First-principles data

Formula; Space group; Case; Method; Remark; Result
amorphous HfAlZrOxNy (Hf:Al:Zr = 71:19:10, O:N = 78:22); -; -; r²SCAN; a learned potential made the glass; low-frequency dielectric constant 20.207
B2Ga2O7Sr; R32; holes; r2SCAN with spin–orbit coupling; The holes are so heavy that they may hop rather than move in bands, which the calculation assumes; "max. power factor/τ (T = 300 K) 4.6 ×10¹⁰ W/(m K² s); max. power factor/τ (T = 600 K) 3.2 ×10¹⁰ W/(m K² s); max. power factor/τ (T = 900 K) 2.4 ×10¹⁰ W/(m K² s)"
O3Tb2; P-3m1; (0001)-plane biaxial strain: +2%; GGA-PBEsol; -; net magnetic moment μ 2.40 μ_B/atom
AuCl2K; C2/m; -; r²SCAN; -; min. internuclear distance 2.275 Å
AlGaNiPd; F-43m; -; r²SCAN; -; "Ni 3d electron count per atom (filled states) 9.0; normalized first moment of the occupied Ni 3d projected density of states about EF -2.00 eV; Pd 4d electron count per atom (filled states) 9.3; normalized first moment of the occupied Pd 4d projected density of states about EF -4.33 eV; Ga 4s electron count per atom (filled states) 1.0; normalized first moment of the occupied Ga 4s projected density of states about EF -8.00 eV"
Al2O7SiSr2; P21; -; r2SCAN+U, at the ground state's structure; -; estimated EC − E_5d(Ce³⁺) 0.61 eV
AuIn4Zn; P4/mmm; -; r²SCAN; -; absorptive part ε2 of the interband dielectric function averaged from 800 to 2500 nm 46
BeGePt; F-43m; -; r²SCAN; -; V/N 15.3 Å^3/atom